First-principles data

[DFT-PBEsol] Ta₂GaC MAX phase: unit-cell volume (8 atoms) = 112.3 Å³, volume per atom = 14.04 Å³
[DFT-PBE] antiperovskite Ca₃NBi in Pm3̄m: volume of the unit cell = 119.2 Å³, number of formula units Z = 1